F$_{2}$Zn (Pbcn, no. 60) / HSE06 / theoretical VBM–CBM gap: 6.27 eV; vs experiment: F2Zn (P42/mnm): band gap 7.0 eV
MgNaSe$_{3}$Y (R3m, no. 160) / HSE06 / theoretical VBM–CBM gap: 2.91 eV
CrF$_{2}$ (Pna2$_{1}$, no. 33) / r2SCAN+U+rVV10 / theoretical VBM–CBM gap: 1.77 eV
CaH$_{5}$Y (P4/mmm, no. 123) / r2SCANh / theoretical VBM–CBM gap: 0.00 eV
BN (Fmm2), at 1 GPa / GW (G0W0@PBE) / theoretical VBM–CBM gap: 4.76 eV; vs experiment: BN (phase not stated) at ambient pressure: band gap 6.4 eV (300 K, indirect)
calcite CCaO$_{3}$ / evGW0 / theoretical VBM–CBM gap: 9.25 eV
Ca3Bi2Ge3O12 (Ia-3d) / HSE06 / theoretical VBM–CBM gap: 4.09 eV
Cr$_{2}$Se$_{4}$Ti (C2/m, no. 12) / r2SCAN / theoretical VBM–CBM gap: 0.00 eV